{"formula": "potassium hexabromoiridate", "sg": "C2/m, no. 12", "xc": "TM", "DOS within ~0.2 eV of EF [states/eV per atom]": 0.664, "spin polarization around the Fermi energy [%]": -68.59, "max. atomic spin moment ms [μB]": 0.580}
{"formula": "Sc6CoAl2", "sg": "P-62m, no. 189", "xc": "r²SCAN", "shear modulus [GPa]": 38.8, "E [GPa]": 99.1, "Poisson ratio": 0.28, "volumetric mass density [g cm⁻³]": 3.37, "bulk modulus B [GPa]": 73.7, "Ranganathan–Ostoja-Starzewski anisotropy index": 0.39}
{"formula": "La2Cu4AsP3", "sg": "P-4m2", "xc": "r²SCAN", "La 5d PDOS at EF (states/eV/La atom)": 0.19, "La 4f PDOS at EF (states/eV/La atom)": 0.10, "Cu 3d PDOS at EF (states/eV/Cu atom)": 0.049, "As 4s PDOS at EF (states/eV/As atom)": 0.027, "As 4p PDOS at EF (states/eV/As atom)": 0.28, "P 3p PDOS at EF (states/eV/P atom)": 0.14}
{"formula": "Chevrel-phase Mo3Te4", "xc": "r²SCAN", "principal EFG component Vzz at the Mo site [×10²¹ V/m²]": 2.70, "electric field gradient asymmetry η at the molybdenum nucleus": 0.26, "abs(CQ) for Mo [MHz]": 1.44, "highest zero-field quadrupole resonance frequency of the Mo nuclei [MHz]": 0.425}
{"formula": "CaYAg4", "sg": "Cmmm, no. 65", "xc": "r²SCAN", "remark": "metallic, and in good metals electrons carry most of the heat", "bulk-to-shear modulus ratio": 2.60, "P-wave velocity VP [km/s]": 3.78, "speed of sound (transverse waves) [km/s]": 1.91, "average sound velocity [km/s]": 2.14, "Debye temperature θD [K]": 229, "theoretical minimum κL [W/(m·K)]": 0.55}
{"formula": "ε-bismuth trioxide", "case": "point defect Mg_Bi", "xc": "r2SCAN with HSE06 band edges", "0–0 transition energy for electron capture starting from charge state 0 [eV]": 2.55, "reorganisation energy λ for electron capture by a centre of charge 0 [eV]": 1.24, "average phonon energy for electron capture in charge state 0 [meV]": 42, "lower bound on the electron–phonon coupling strength (Huang–Rhys S) for electron capture at defect charge 0": 29.8, "classical energy barrier to non-radiative electron capture by the defect in charge state 0 [eV]": 0.34, "Eem (radiative e⁻ capture, initial charge 0) [eV]": 1.31}
{"formula": "Pd6Ag2P", "sg": "Fm-3m", "xc": "r²SCAN", "nearest-neighbour Pd–P distance [angstrom]": 2.20, "nearest-neighbour Pd–Ag distance [angstrom]": 2.94}
{"formula": "Y6RuZn5", "sg": "Cmmm", "xc": "r²SCAN", "real part of the dielectric function at 633 nm": 3.1, "imaginary dielectric function ε2(633 nm)": 16}
{"formula": "HfZrO4", "sg": "Pc", "case": "F on O's site next to Si on Hf's site, an ordered alloy", "xc": "HSE06", "E_bind (energy released on pairing) for Fermi level at the host's own trapped hole's level [eV]": 0.13, "E_bind (energy released on pairing) for EF at midgap [eV]": 0.81, "E_bind (energy released on pairing) for neutral defects [eV]": 0.79}
{"formula": "Zr3NiIrPtAl3", "sg": "P-6", "xc": "r²SCAN", "nearest-neighbour Ni–Al distance [angstrom]": 2.47, "nearest-neighbour Pt–Al distance [angstrom]": 2.74, "nearest-neighbour Zr–Ir distance [angstrom]": 2.75}
{"formula": "V3Pt", "sg": "Pm-3m, no. 221", "xc": "WC", "DOS within ~0.2 eV of EF [states/eV per atom]": 1.531, "mean Fermi velocity ⟨vF⟩ [10⁵ m/s]": 2.801}
{"formula": "LiSr2(CN2)I3", "sg": "Fd-3m, no. 227", "xc": "r²SCAN", "theoretical lowest direct bandgap [eV]": 4.76, "theoretical band-gap energy (incl. SOC) [eV]": 4.48}
{"formula": "WCoPt", "sg": "Imm2, no. 44", "xc": "HSE06", "remark": "without LO-TO splitting", "highest-frequency Γ mode without LO–TO splitting [cm^-1]": 244}
{"formula": "MgGa2Te2Se2", "sg": "C2, no. 5", "xc": "r2SCAN+rVV10", "elastic stiffness constant C46 [GPa]": -0.1}
{"formula": "Ti(10-10) [P63/mmc] on RbCaF3(100) [Pm-3m]", "xc": "r2SCAN+rVV10", "remark": "this method failed a lab check: work of separation", "work of separation [J/m²]": 1.41}
{"formula": "Sc2MgAu4In", "sg": "R-3m, no. 166", "xc": "r²SCAN", "principal EFG component Vzz at the Sc site [×10²¹ V/m²]": 0.29, "electric field gradient asymmetry η at the scandium nucleus": 0.00, "abs(CQ) for Sc [MHz]": 1.56, "highest zero-field quadrupole resonance frequency of the Sc nuclei [MHz]": 0.335, "principal EFG component Vzz at the Mg site [×10²¹ V/m²]": -0.40, "electric field gradient asymmetry η at the magnesium nucleus": 0.00}
{"formula": "W2Re3O2N8H5", "sg": "P1", "case": "(11-1) surface", "xc": "r2SCAN+rVV10", "remark": "may be polar", "surface energy γ [J/m²]": 2.26}
{"formula": "ordered BiBr2I0.5Cl0.5", "sg": "Cm, no. 8", "xc": "MACE-MPA-0+D3(BJ) (machine-learned potential)", "lowest optical-branch frequency at the BZ center (negative for an imaginary mode) [cm^-1]": 33.74}
{"formula": "Ba5Pt2O9", "sg": "P321, no. 150", "case": "at 300 K", "xc": "r²SCAN", "κ_lat [W/(m·K)]": 1.8, "κL (isotopically pure) [W/(m·K)]": 1.8, "lattice thermal conductivity κL for 100 nm grains [W/(m·K)]": 1.4, "thermal diffusivity α (lattice only) [mm²/s]": 0.84, "heat capacity at constant volume (Cv) [MJ/(m³ K)]": 2.09, "anharmonic phonon line width in % of frequency (heat-capacity-weighted average)": 2.0}
{"formula": "YMg2Ag2Sn2", "sg": "R-3m", "xc": "r²SCAN", "density of states at the Fermi energy including spin-orbit interaction [per eV per atom]": 0.26}
{"formula": "Zr2Cu2P3", "sg": "C2/m, no. 12", "xc": "r²SCAN", "ρλ along the worst axis [×10⁻¹⁶ Ω m²]": 36.9}
{"formula": "4H-SiC", "sg": "P63mc", "xc": "HSE12s", "theoretical min. direct gap [eV]": 4.446, "observed": "SiC (cubic, F-43m): smallest direct gap = 6.0 eV (300 K)"}
{"formula": "MoMnAl2", "sg": "P4mm", "xc": "r²SCAN", "bulk modulus B [GPa]": 161}
{"formula": "HgTl2PbCl4", "sg": "C2/m", "case": "-2% biaxial strain in the (100) plane", "xc": "r²SCAN", "lowest optical-branch frequency at the BZ center (negative for an imaginary mode) [cm^-1]": 21.51, "⟨ε∞⟩": 4.679, "direction-averaged n(0)": 2.163}
{"formula": "RuSi2", "sg": "Cmce, no. 64", "xc": "HSE06", "theoretical electronic band gap [eV]": 1.14}
{"formula": "SrGaSi", "sg": "P63/mmc, no. 194", "xc": "r²SCAN", "real part of the dielectric function at 633 nm": 9.5, "imaginary dielectric function ε2(633 nm)": 7.7}
{"formula": "AlP3", "sg": "R-3m", "xc": "r²SCAN", "real part of the dielectric function at 633 nm": 23, "imaginary dielectric function ε2(633 nm)": 16}
{"formula": "Ba2YbAg5S6", "sg": "C2/m, no. 12", "xc": "r²SCAN", "4d orbital population per Ag atom (occupied states)": 9.8, "mean energy of the filled silver 4d states measured from the Fermi level [eV]": -3.53, "5p orbital population per Ba atom (occupied states)": 6.0, "mean energy of the filled barium 5p states measured from the Fermi level [eV]": -12.51, "5d orbital population per Yb atom (occupied states)": 1.9, "4f orbital population per Yb atom (occupied states)": 13.3}
{"formula": "Ga2Se2Te", "sg": "I41md", "case": "+1.5% biaxial strain in the (100) plane", "xc": "r²SCAN", "lowest optical-branch frequency at the BZ center (negative for an imaginary mode) [cm^-1]": 42.78, "⟨ε∞⟩": 6.124, "direction-averaged n(0)": 2.475}
{"formula": "Cu alloyed with Pd (T = 550 K)", "xc": "r²SCAN", "ΔG_seg at grain boundaries [eV]": -0.191, "most negative segregation energy [eV]": -0.374, "solute relaxation volume [Å³]": 4.031}
{"formula": "calcite-type indium orthoborate", "case": "point defect v_O", "xc": "r2SCAN with HSE06 band edges", "ZPL energy for hole capture by the 0 charge state [eV]": 2.59, "Franck–Condon relaxation energy on hole trapping by the 0 charge state [eV]": 1.45, "mean energy of the phonons coupled to hole capture by a centre of charge 0 [meV]": 62, "Huang–Rhys factor (lower bound) for hole capture in the 0 charge state": 23.3, "ΔEb (classical, nonradiative hole capture, q = 0) [eV]": 0.22, "PL peak position for radiative hole capture by the 0 charge state [eV]": 1.14}
{"formula": "Cr3B7O13Cl", "sg": "F-43c, no. 219", "xc": "r2SCAN+U and HSE06", "highest longitudinal piezoelectric constant e [C m⁻²]": 1.18, "longitudinal d_max [pC/N]": 6.9, "largest shear piezoelectric modulus d [pC/N]": 11.9, "magnitude of the piezoelectric charge constant under hydrostatic pressure [pC/N]": 0.0, "maximum g33 over all directions [mV m/N]": 50.1, "highest electromechanical coupling constant K² (thickness mode) [%]": 3.8}